Simulation summary

Calculations on Mg on Hf's site in HfO2 (Pca21) with HSE06 (remark: shallow levels aren't counted) yield a lowest stable q of -2 e.